ordered W$_{0.25}$Mo$_{0.75}$Se$_{0.5}$S$_{1.5}$ in P$\bar{6}$m2
functional: r2SCAN+rVV10
splitting of the top two valence bands: 0.06 eV